Task: estimate the r²SCAN result for Zr2CoCu (space group Amm2).
Answer: DOS(E_F) 0.59 per eV per atom

Q: What does r²SCAN give for Ti₄MoCo₃ (space group P4/mmm, tetragonal)?
A: The ΔE_f is -0.30 eV atom⁻¹.

Q: What does r2SCAN+rVV10 give for rock-salt barium selenide (space group Fm3̄m, cubic)?
A: The G-modulus is 24 GPa and the modulus of elasticity is 59 GPa.

Q: What does r2SCAN+rVV10 give for Rb₃Np₃SnSe₈ (space group P2/m, monoclinic)?
A: The shortest Sn–Se bond length is 2.76 Å, the shortest Np–Se bond length is 2.84 Å and the shortest Rb–Se bond length is 3.41 Å.

Q: What does DSH give for C₆H₆N₂O₂Te (space group P1̄, triclinic) (P = 0.5 GPa)?
A: The computed minimum vertical band gap is 4.120 eV.

Task: estimate the HSE06 result for Si(Y) in glassy Y₀.₄O₀.₆ (site-averaged) (remark: this method missed its lab check; a learned potential made the glass; only 1 of 5 sites gave a value).
Answer: vertical defect level above E_v, charge state 0 to +1 0.91 eV, vertical charge transition level below the CBM, charge 0 to +1 4.24 eV, vertical defect level above E_v, charge state 0 to -1 4.63 eV and vertical charge transition level below the CBM, charge 0 to -1 0.53 eV

Q: What does PBEsol give for Co₂HfSi₂ (space group I4/mmm, tetragonal) ([100], [001] shear strain component = +2.4%)?
A: The density of electronic states g(E) within roughly 0.2 eV on either side of the Fermi level is 0.506 states/eV per atom, the strain energy E_s is 2.821 meV atom⁻¹ and the shear stress τ is 2.904 GPa.

Q: What does DD-RSH-CAM give for La on Sr's site in Sr2MgGe2O7 (space group P-421m)?
A: The charge-state transition level (+1/−1) referenced to the VBM is 6.76 eV and the charge-state transition level (+1/−1) under the CBM is 0.98 eV.

Q: What does r2SCAN+U give for a configurationally random alloy of V₁.₅Ti₁.₅O₅ (space group C2/c, monoclinic)?
A: The cell volume per atom is 10.6 Å3/atom.

Task: estimate the r²SCAN result for BaThCd₄ (space group P6/mmm, hexagonal).
Answer: cell volume per atom 30.1 Å3/atom

Q: What does r²SCAN give for MgNbIrZn (space group F-43m)?
A: The energy above the hull (EAH) is 67 meV atom⁻¹, the atomization energy per atom is 4.57 eV atom⁻¹, the density is 10.17 g/cm³ and the formation enthalpy with spin-orbit coupling is -0.377 eV atom⁻¹.

Task: estimate the r²SCAN result for Ta₂AlC deposited on InGaP₂(001).
Answer: interface energy per unit area 0.46 J/m²

Task: estimate the HSE06 + spin-orbit coupling result for electrons in GeTe2 (space group I-42d).
Answer: maximum power factor per unit relaxation time (PF/τ) at 300 K 5.0 ×10¹⁰ W/(m K² s) and maximum power factor per unit relaxation time (PF/τ) at 600 K 13 ×10¹⁰ W/(m K² s)

Q: What does r2SCAN shifted to the HSE06 gap give for K₃AcNb₂O₈ (space group P3̄m1, trigonal)?
A: The lowest photon energy with direct absorption coefficient α_dir ≥ 1 μm⁻¹ is 6.04 eV, the computed onset–gap separation (E_onset − E_gap) is 0.41 eV, the lowest photon energy with direct absorption coefficient α_dir ≥ 10 μm⁻¹ is 6.39 eV, the coefficient of direct absorption for 589 nm light is 0.00 per μm and the ideal solar cell efficiency for a 0.5 μm thick absorber with direct absorption only is 0.0 %.

Q: What does phonons alone in r2SCAN, at 300 K give for LiMg₃Pb₂ (space group Pn3̄m, cubic)?
A: The r2SCAN electron mean free path at 300 K is 6.5 nm.

Task: estimate the r2SCAN + spin-orbit coupling result for Cu₂CdSiSe₃S (space group Cm, monoclinic) (remark: The undoped crystal's own electrons and holes change the coefficient by 10 μV/K or more up to 10¹⁸ per cm³ at 900 K, and the second set's often at heavier doping and lower temperature too. Those values hang on the gap, and on giving electrons and holes the same relaxation time. r2SCAN usually makes a gap too narrow. HSE06 gives these bands a gap of 1.64 eV).
Answer: thermopower S (undoped, best-conducting direction, 600 K) -476 μV/K, thermopower S (undoped, best-conducting direction, 900 K) -329 μV/K, intrinsic Seebeck coefficient along the second most conductive axis at 600 K -543 μV/K, intrinsic Seebeck coefficient along the second most conductive axis at 900 K -350 μV/K, undoped Seebeck coefficient along the third-best conducting direction at 600 K -580 μV/K and undoped Seebeck coefficient along the third-best conducting direction at 900 K -375 μV/K

Q: What does r²SCAN give for the (10-10) surface of Y9Al3O2 (space group P-3m1) (ending in 2 Y over YAlO, 2 Y and YAlO)?
A: The electron work function is 3.20 eV.

Q: What does r²SCAN give for Cm₂PN₄ (space group Pnma, orthorhombic)?
A: The Cm 6d orbital occupancy per atom is 1.4, the occupied Cm 6d band center relative to the Fermi level is -3.31 eV, the Cm 5f orbital occupancy per atom is 7.1, the occupied Cm 5f band center relative to the Fermi level is -2.22 eV, the per-atom electron population of the occupied P(3p) states is 1.1 and the occupied P 3p band centre relative to E_F is -5.29 eV.

Task: estimate the BEEF-vdW result for filled skutterudite CaFe₄Sb₁₂.
Answer: speed of sound for longitudinal waves 4.37 km s⁻¹, transverse sound velocity v_t 2.55 km s⁻¹ and T_D 292 K

Task: estimate the HSE06 result for the (S(O) + Ag(Zn)) complex in wurtzite zinc(II) oxide (space group P6₃mc, hexagonal).
Answer: metastable charge-state transition level (+3/+2) referenced to the VBM 1.34 eV, metastable charge-state transition level (+3/+2) under the CBM 1.19 eV, metastable charge-state transition level (+2/+1) referenced to the VBM 0.33 eV, metastable charge-state transition level (+2/+1) under the CBM 2.20 eV, metastable charge-state transition level (+1/0) referenced to the VBM 0.54 eV and metastable donor ionization energy (+1/0) 1.99 eV

Q: What does r²SCAN give for Sc₂NiAg (space group P4/mmm, tetragonal)?
A: The superconducting gap Δ is 0.12 meV, the superconducting London penetration depth is 43 nm, the ξ is 630 nm, the electronic heat capacity coefficient renormalised by electron-phonon coupling is 10 mJ/(K² mol of formula units), the total DOS at the Fermi level (both spins) is 0.71 per eV per atom and the Drude plasma frequency is 5.6 eV.

Task: estimate the PET-OMat-S (machine-learned potential) result for ScPt₆Cu (space group P4/mmm, tetragonal).
Answer: VRH shear modulus G 73.29 GPa, aggregate Young's modulus Y (VRH) 196.2 GPa, C11 264.1 GPa, C12 168.9 GPa, C13 172.3 GPa and C33 268.2 GPa

Task: estimate the r²SCAN result for Mn₂CoNi (space group P4/mmm, tetragonal).
Answer: intraband plasma frequency 3.98 eV, v_F,rms 3.82 ×10⁵ m/s, λ × ρ_0 15.0 ×10⁻¹⁶ Ω m², lowest plasma frequency ω_p 3.83 eV, largest principal plasma frequency 4.05 eV and product of resistivity and electron mean free path along the most favourable axis 14.1 ×10⁻¹⁶ Ω m²

Task: estimate the DD-RSH-CAM with spin-orbit coupling result for Sb2S5 (space group P21/c).
Answer: computed DD-RSH-CAM direct–fundamental gap difference E_g,dir − E_g 0.16 eV

Task: estimate the r2SCAN with HSE06 band edges result for ReO₃ deposited on CdSe(0001) (remark: this method failed its lab check).
Answer: φ_Bn 0.41 eV and φ_Bp 1.00 eV

Task: estimate the r²SCAN result for K₇LiSi₈ (space group Pa3̄, cubic).
Answer: ΔE_f -0.17 eV atom⁻¹

Q: What does PET-MAD-S 1.6 (machine-learned potential) give for Cd₂Zn₅S₇ (space group R3m, rhombohedral)?
A: The cell volume per atom is 21.1 Å3/atom.

Q: What does r²SCAN give for YZrRu₄ (space group F4̄3m, cubic)?
A: The Y 4d projected DOS at the Fermi level (states/eV per Y atom) is 0.15, the Zr 4d projected DOS at the Fermi level (states/eV per Zr atom) is 0.29 and the Ru 4d projected DOS at the Fermi level (states/eV per Ru atom) is 0.65.

Task: estimate the PBEsol result for Re₂OsC (space group P6̄m2, hexagonal).
Answer: ΔE_f -0.07 eV atom⁻¹

Q: What does HSE06 + spin-orbit coupling give for conduction-band electrons in germanium(IV) sulfide (space group P4₂/nmc, tetragonal)?
A: The S (900 K, doping 1e+18 cm⁻³) is -522 μV/K, the S (900 K, doping 1e+19 cm⁻³) is -333 μV/K, the S (900 K, doping 1e+20 cm⁻³) is -204 μV/K and the S (900 K, doping 1e+21 cm⁻³) is -129 μV/K.

Q: What does r²SCAN give for La3Zn2Ga (space group Cmmm)?
A: The reflectivity for light of wavelength 450 nm is 61 %, the reflectivity for light of wavelength 550 nm is 63 %, the reflectivity for light of wavelength 633 nm is 60 % and the reflectivity for light of wavelength 650 nm is 60 %.

Task: estimate the r²SCAN result for Ba3Zn8Ga3 (space group C2/m).
Answer: G-modulus 26.9 GPa, modulus of elasticity 67.5 GPa, Poisson's ratio 0.26, density 6.02 g/cm³, inverse volume compressibility 44.7 GPa and elastic anisotropy index Aᵁ 0.75